formula  symmetry  theory  conventional cell volume (hexagonal axes, Z = 3) [Å³]  volume per atom [Å³]
InGaNSb  R3m  DFT (LDA)  252.1  21.01